Computed values

At the r²SCAN level, ULi3O4 (I4/mmm) (ε = +3% along [100], all other strain components zero) (remark: doubtful) shows a lowest optical phonon at the zone centre (negative if imaginary) of 113.6 cm⁻¹.
At the r2SCAN + SOC level, n-type conduction in β-beryllium oxide shows a Seebeck coefficient at 900 K (doping 1e+18 per cm³) of -568 μV/K, a Seebeck coefficient at 900 K (doping 1e+19 per cm³) of -371 μV/K and a Seebeck coefficient at 900 K (doping 1e+20 per cm³) of -184 μV/K.
At the r2SCAN+rVV10 level, Cs2Hg3I8·H2O (Cm) shows a field gradient Vzz (Cs) of -4.57 ×10²¹ V/m², a field gradient's asymmetry (Cs) of 0.57, a quadrupole coupling size (Cs) of 0.379 MHz, a highest NQR line (Cs) of 0.079 MHz, a field gradient Vzz (O) of -15.2 ×10²¹ V/m² and a field gradient's asymmetry (O) of 0.80.
According to r2SCAN+rVV10, the neutral Ag vacancy in AgBaSb (P63/mmc) (Ag-rich limit) has a unrelaxed formation energy of 0.32 eV.